r²SCAN gives Na5Nd4Si4O16F in I-4 an ε(0) of 12.3. r²SCAN predicts that Cu3AsO4 in I-42m, No. 121 (remark: has imaginary modes; may be too low, without LO-TO splitting) has a phonon cutoff frequency of 723 cm^-1. r2SCAN+U predicts that titanium vanadium oxide (Ti2VO6) in Pnnm, No. 58 has an energy above the convex hull of 50 meV/atom and a density of 4.13 g/cc. r²SCAN predicts that 2-manganese tetraphosphide (at 300 K) has a cubic-to-harmonic force ratio in percent at classical thermal displacements of 11, a percent 4-phonon contribution to τ⁻¹ of heat-carrying phonons of 3 and a tunnelling contribution as a percentage of thermal conductivity of 0.00. PBEsol+D3(BJ) predicts that magnesium zinc cadmium sulfide (Mg2ZnCdS4) in Cm, No. 8 has a harmonic average of the effective mass of holes over crystal directions of 0.526 mₑ. r²SCAN predicts that scandium germanide (Sc2Ge) in P4/nmm, No. 129 has a DOS(E_F) of 0.55 per eV per atom. r2SCAN with HSE06 band edges gives hydrogen at an interstitial site in Ga27As26N in P1, No. 1 a (0/+) donor level above the valence band of 0.86 eV and a (0/+) donor level below the conduction band of 0.20 eV. r2SCAN+rVV10 shifted to the HSE06 gap gives C19H20Ru in P-1, No. 2 a static index of refraction (electronic only) of 1.92, a high-frequency dielectric constant of 3.68, an index of refraction n for 589 nm light of 1.99, a birefringence Δn at long wavelengths of 0.135, an optical birefringence at 589 nm of 0.205 and an Abbe no. of 14. HSE gives the (10-10) facet of Ba-Ga compound BaGa5 in P6/mmm, No. 191 (7.9 Å film) a work function of 4.03 eV. r²SCAN predicts that the Ag-Ga compound AgGa in Pnma, No. 62 has a formation energy per atom of 0.02 eV atom⁻¹. r²SCAN predicts that zirconium ruthenium oxide (Zr2RuO6) in P42/mnm, No. 136 has a formation energy per atom of -2.76 eV atom⁻¹. r²SCAN predicts that V8Ga4CN3 in P-3m1, No. 164 has a main component V_zz of the EFG tensor at C of 0.13 ×10²¹ V/m² and an EFG asymmetry parameter η at the C site of 0.07. r²SCAN predicts that the Ta-Zn compound Ta3Zn4 in I4/mmm, No. 139 has a DOS(E_F) of 0.39 per eV per atom. HSE predicts that the Al2TeSe4(101) surface in I4/m, No. 87 (top layer Se, then Al, Se and Te, from the bulk band edges) has an E_vac − E_VBM of 6.20 eV. r2SCAN+rVV10 predicts that rhodium triiodide (RhI3) in C2/m, No. 12 has a C46 of -0.5 GPa. HSE gives Zn8TeSe7 in F-43m, No. 216 a lattice contribution to the a-axis thermal conductivity at 300 K (HSE06 + BTE) of 12.72 W/m-K, a κ_lat along the b axis at 300 K from the phonon Boltzmann equation in HSE06 of 12.72 W/m-K, a HSE06 lattice thermal conductivity κ_lat in the c direction at 300 K from the phonon Boltzmann equation of 12.72 W/m-K, a κ-weighted median phonon MFP (HSE06, BTE, 300 K) of 128.1 nm, a directionally averaged lattice thermal conductivity κ_L of the isotopically pure crystal at 300 K from the HSE06 phonon BTE of 13.31 W/m-K and a 4ph share of the total scattering rate of heat-carrying phonons at 300 K (HSE06 phonon BTE) of 13.9 %. r2SCAN+U gives mercury chromium fluoride (HgCrF5) in C2/c, No. 15 a mean Bader charge on mercury atoms of 1.42 e, a mean Bader charge on chromium atoms of 2.09 e and a mean Bader charge on fluorine atoms of -0.70 e. r²SCAN predicts that the Sr-Au-Ga compound SrAuGa in P-6m2, No. 187 has an absorptive part of the interband relative permittivity at 3 eV of 2.7 and an absorptive part of the interband relative permittivity at 5 eV of 5.7. r²SCAN gives Ba3Au2Sn2 in C2/m a main component V_zz of the EFG tensor at Sn of 11.6 ×10²¹ V/m² and an EFG asymmetry parameter η at the Sn site of 0.57. GW (G0W0 from r2SCAN) gives P2SSe2 in C2/m, No. 12 a calculated smallest direct gap of 0.975 eV. r²SCAN predicts that LaRh2Sn in Pmmn has a width of the hyperbolic region of 0.05 eV and an absorptive part ε_2 of the interband dielectric function averaged from 800 to 2500 nm of 35. r²SCAN gives La2Ir2Ge2C in C2/m, No. 12 a C11 of 219 GPa, a C12 of 59.2 GPa, a C13 of 42.7 GPa, a C22 of 210 GPa, a C23 of 91.1 GPa and a C33 of 156 GPa. r2SCAN+rVV10 shifted to the HSE06 gap predicts that barium indium titanium telluride (Ba2InTiTe5) in Cmc21, No. 36 has a calculated absorption threshold measured from the band-gap energy of 0.01 eV, a direct absorption onset at α = 10 μm⁻¹ of 2.10 eV, an α at 589 nm (direct transitions only) of 11 per μm and a limiting efficiency of a 0.5-micrometre-thick solar cell based on the direct absorption spectrum of 30.5 %. r²SCAN predicts that the Ba-Pt-Al compound BaPt6Al12 in R-3m, No. 166 has an absorptive part ε_2 of the interband dielectric function averaged from 800 to 2500 nm of 34. G0W0 from r2SCAN predicts that barium iron sulfide (BaFe2S4) in I422, No. 97 (start: r²SCAN) has a fundamental gap from single-shot GW on top of r²SCAN of 2.18 eV, a smallest direct QP gap between same-spin bands from single-shot GW on r2SCAN of 2.36 eV, a CBM exchange splitting ΔE_ex (G₀W₀/r²SCAN) of 0.00 eV and an energy separation between the spin-up and spin-down valence band maxima in single-shot GW starting from r2SCAN of 0.00 eV. r2SCAN+rVV10 predicts that PbSiH2F8 in C2/m, No. 12 has a mean Bader charge on lead atoms of 1.69 e, a mean Bader charge on silicon atoms of 3.41 e, a mean Bader charge on hydrogen atoms of 0.75 e and a mean Bader charge on fluorine atoms of -0.83 e. r²SCAN predicts that the La-Au-Zn compound La2Au2Zn in C2/m, No. 12 has a number of 3d electrons per zinc atom in filled states of 9.9 and a Zn 3d-band center vs. E_F (occupied states) of -7.52 eV. r2SCAN+rVV10 predicts that Cs4Au2PBi in Amm2, No. 38 has a calculated smallest direct gap of 1.382 eV. HSE predicts that hydrogen at an interstitial site in calcium niobium oxide (CaNb2O4) in Pbcm, No. 57 has a (−/+) transition level above the valence band of 0.67 eV and a (−/+) transition level below the conduction band of 1.40 eV. r²SCAN gives an isolated Mn impurity in Pt-Zr-Ga compound Pt2ZrGa in Cmcm, No. 63 (remark: it replaces Zr) a solution energy at the solubility limit of 0.49 eV, a volume change of -3.4 Å³ per solute atom and a solute magnetic moment of 4.2 μB. r²SCAN predicts that the Hf-V-Mn compound HfV4Mn5 in P4/mmm, No. 123 has an absorptive part of the interband relative permittivity at 3 eV of 22 and an absorptive part of the interband relative permittivity at 5 eV of 9.4. r2SCAN with HSE06 band edges gives a magnesium-for-aluminum substitution in calcium aluminum sulfide (CaAl4S7) in Pmn21, No. 31 (site 4b at 0.25 0.84 0.73) a (−/0) acceptor level above the valence band of 1.29 eV and a (−/0) acceptor level below the conduction band of 3.23 eV.